Simulation summary

According to DFT (r2SCAN), Lu4Pt7As6 in Im-3m has a volume of the unit cell (34 atoms) of 608.6 Å³ and a volume per atom of 17.90 Å³.

At the DFT (r2SCAN) level, MoPd6Sn in P4/mmm shows a unit cell volume of 124.2 Å³ and a number of atoms in the cell of 8.

At the DFT (r2SCAN) level, LaCu2 in P6/mmm shows a volume of the unit cell of 61.87 Å³ and a number of atoms in the cell of 3.

At the GFN1-xTB (tight binding) level, PtS2 in P-3m1 shows a cell volume V (3 atoms) of 48.10 Å³ and a volume per atom of 16.03 Å³.

According to DFT-PBEsol, beta-brass (CuZn) in Pm-3m has a unit cell volume (Z = 1) of 24.63 Å³.

According to DFT (r2SCAN), Co2IrSn in F-43m has a unit cell volume of 227.2 Å³ and a number of atoms in the cell of 16.

According to r2SCAN+rVV10, Ba3Pd2Bi7 in Cmmm has a unit-cell volume of 757.9 Å³, a number of formula units Z of 2 and a volume per atom of 31.58 Å³.

According to DFT (r2SCAN), HfIrPtZn in F-43m has a cell volume V of 254.1 Å³ and a number of formula units Z of 4.

According to DFT (r2SCAN), LiAgCuF6 in C2/c has a volume of the unit cell (36 atoms) of 416.9 Å³.

According to revPBE, LiN3 in C2/m has a unit cell volume of 98.48 Å³ and a number of atoms in the cell of 8.

At the DFT (r2SCAN) level, GeS2 (germanium disulphide) in F222 shows a unit cell volume (96 atoms) of 4886 Å³.

At the HISS level, Rh2AlSi2 in P-3m1 shows a unit cell volume (5 atoms) of 70.11 Å³.

At the DFT-PBEsol level, Nb6Cu3Ag in Amm2 (remark: doubtful: it relaxed to a cell whose proportions differ from the given one's by over 8%) shows a unit cell volume of 316.0 Å³, a number of atoms in the cell of 20 and a volume per atom of 15.80 Å³.

According to DFT (r2SCAN), CeRhCd in Cmcm has a volume of the unit cell of 265.0 Å³ and a number of atoms in the cell of 12.

According to r2SCAN+rVV10, BiB3S6 in Cc has a unit cell volume of 1105 Å³, a number of formula units Z of 4 and a volume per atom of 27.62 Å³.

According to DFT-PBEsol, Ag2HfCl2Br4 in C2/m has a unit cell volume (Z = 2) of 502.9 Å³.